Calculated properties

r2SCAN with HSE06 band edges predicts that a Ni dopant on a Zn site in KZn4P3 (R-3m, rhombohedral) (site 6c at 0 0 0.2) has a ZPL (h⁺ capture at q = -2) of 0.83 eV, a Franck–Condon shift for hole capture at charge -2 of 0.30 eV, an average phonon energy for hole capture in charge state -2 of 25 meV, a lower-bound estimate of the Huang–Rhys parameter S for hole trapping in charge state -2 of 12.4, a ΔE_b (classical, nonradiative hole capture, q = -2) of 0.22 eV and a peak emission energy E_em for hole capture at charge -2 (if radiative) of 0.52 eV. r2SCAN with HSE06 band edges gives a K dopant on a Ba site in BaMg3TiN4 (Cm, monoclinic) (remark: further charges may be stable) an E_ZPL (electron capture, initial charge 0) of 2.75 eV, a lattice reorganization energy λ (e⁻ capture, initial q = 0) of 0.49 eV, an average phonon energy for electron capture in charge state 0 of 57 meV, a S (Huang–Rhys, lower bound) for e⁻ capture at q = 0 of 8.6, a classical nonradiative multiphonon (NMP) barrier for electron capture in charge state 0 of 2.61 eV and an emission maximum assuming radiative electron capture by a center of charge 0 of 2.26 eV. r2SCAN with HSE06 band edges gives S vacancy in Cu2MgSiSe2S2 (Fmm2) an E_ZPL (electron capture, initial charge +2) of 1.44 eV, a lattice reorganization energy λ (e⁻ capture, initial q = +2) of 0.28 eV, an average phonon energy for electron capture in charge state +2 of 32 meV, a S (Huang–Rhys, lower bound) for e⁻ capture at q = +2 of 8.6, a classical nonradiative multiphonon (NMP) barrier for electron capture in charge state +2 of 1.23 eV and an emission maximum assuming radiative electron capture by a center of charge +2 of 1.16 eV. r2SCAN with HSE06 band edges predicts that an Y interstitial in X2 phase Y2SiO5 (remark: further charges may be stable) has a ZPL (h⁺ capture at q = +2) of 4.83 eV, a Franck–Condon shift for hole capture at charge +2 of 1.53 eV, a peak emission energy E_em for hole capture at charge +2 (if radiative) of 3.30 eV and a PL FWHM (300 K, hole capture, initial charge +2) of 0.75 eV. HSE predicts that a Mo interstitial in 2H-MoS2 (P63/mmc, hexagonal) has a ZPL (h⁺ capture at q = +1) of 0.82 eV, a Franck–Condon shift for hole capture at charge +1 of 0.05 eV, a peak emission energy E_em for hole capture at charge +1 (if radiative) of 0.77 eV and a PL FWHM (300 K, hole capture, initial charge +1) of 0.12 eV. r2SCAN+rVV10 with HSE06 band edges predicts that a F dopant on a Se site in Mg4TeSe3 (R3m, rhombohedral) (site 3a at 0 0 0.81) has a ZPL (h⁺ capture at q = 0) of 1.84 eV, a Franck–Condon shift for hole capture at charge 0 of 1.11 eV, an average phonon energy for hole capture in charge state 0 of 25 meV, a lower-bound estimate of the Huang–Rhys parameter S for hole trapping in charge state 0 of 44.1, a ΔE_b (classical, nonradiative hole capture, q = 0) of 0.12 eV and a peak emission energy E_em for hole capture at charge 0 (if radiative) of 0.74 eV. DD-RSH-CAM gives a Li dopant on a Mg site in rock-salt MgO (remark: further charges may be stable) an E_ZPL (electron capture, initial charge 0) of 6.66 eV, a lattice reorganization energy λ (e⁻ capture, initial q = 0) of 1.50 eV, an average phonon energy for electron capture in charge state 0 of 67 meV, a S (Huang–Rhys, lower bound) for e⁻ capture at q = 0 of 22.2, a classical nonradiative multiphonon (NMP) barrier for electron capture in charge state 0 of 4.46 eV and an emission maximum assuming radiative electron capture by a center of charge 0 of 5.17 eV. r2SCAN with HSE06 band edges gives the Zn vacancy in MgZnSeS (R3m, rhombohedral) (remark: further charges may be stable) an E_ZPL (electron capture, initial charge -1) of 1.49 eV, a lattice reorganization energy λ (e⁻ capture, initial q = -1) of 0.44 eV, an average phonon energy for electron capture in charge state -1 of 24 meV, a S (Huang–Rhys, lower bound) for e⁻ capture at q = -1 of 18.6, a classical nonradiative multiphonon (NMP) barrier for electron capture in charge state -1 of 0.61 eV and an emission maximum assuming radiative electron capture by a center of charge -1 of 1.04 eV.